Calculated properties

Crystal; Space group; Case; Method; Remark; Result
hexagonal La2O3; P-3m1; Y on La's site next to interstitial O; HSE06; -; "metastable transition level above valence band (+2/+1) 1.58 eV; metastable transition level below conduction band (+2/+1) 3.72 eV; metastable transition level above valence band (+1/0) 0.61 eV; metastable transition level below conduction band (+1/0) 4.69 eV; metastable transition level above valence band (0/-1) 2.99 eV; metastable transition level below conduction band (0/-1) 2.32 eV"
As4 Cd1 Ge2 Mg1; I-4; (001)-oriented surface, outermost layer a half layer of CdGe, subsurface 2 As, from the bulk band edges; HSE06; -; surface ionization energy 5.17 eV
Ni2 O4 Th1; P4/nmm; -; r2SCAN+U; -; "density 8.38 g/cm³; energy above competing phases 139 meV/atom"
Br2 O2 Pb4 S1; C2/m; -; LDA; doubtful: it includes the strain energy of another functional's geometry; formation energy -1.19 eV per atom